Simulation summary

According to DFT-r2SCAN, SnRhLa4 (P2_1/m, no. 11) has an E_hull of 66 meV per atom, a cohesive energy of the solid of 4.71 eV/atom, a DOS(EF) of 0.69 per eV per atom, a band-structure Sommerfeld coefficient γ_band of 9.84 mJ/(mol K²), a volumetric mass density of 6.64 g/cm³ and a ΔEf with SOC of -0.635 eV/atom. According to DFT-r2SCAN, In2RhCa (Cmcm, no. 63) has an E_hull of 0.0 meV per atom, a cohesive energy of the solid of 3.71 eV/atom, a DOS(EF) of 0.46 per eV per atom, a band-structure Sommerfeld coefficient γ_band of 4.36 mJ/(mol K²) and a volumetric mass density of 6.97 g/cm³.